DFT results

crystal  space group  functional  mean nearest-neighbour (NN) distance of molybdenum for a coordination number of 6 [Å]  mean nearest-neighbour (NN) distance of hafnium for a coordination number of 6 [Å]
HfMo3SSe5Te2  Pm  r2SCAN+rVV10  2.589  2.640